Compound, Space group, Case, Method, Result, measured
Ca3Ga5, Cmcm, -, r2SCAN, λ 0.25; Σλ_ν/λ for the three lowest phonon branches (ν = 1–3) 9 %; Tc 0.00 K; superconducting Tc from anisotropic theory 0.00 K; γ (with electron-phonon mass enhancement) 5.8 mJ/(K² mol of formula units); electronic density of states N(EF) for both spin directions 0.25 per eV per atom, -
IrSbSe4, C2/m, "(1 0 0) facet, Se-terminated, with Se and IrSb beneath, from the bulk band edges", HSE06, surface EA 4.68 eV, -
A15 Mo3Ge, Pm-3n, -, LAK, ΔHf -0.13 eV/atom, "formation enthalpy = -21 kJ/mol, or -0.0544 eV/atom"
PdPtAl, P63/mmc, -, r2SCAN, interband part of Im ε(ω) at a photon energy of 3 eV 8.3; interband part of Im ε(ω) at a photon energy of 5 eV 6.7, -